RuCo6 (Cmcm)
functional: DFT-PBEsol
unit cell volume: 319.7 Å³
number of formula units Z: 4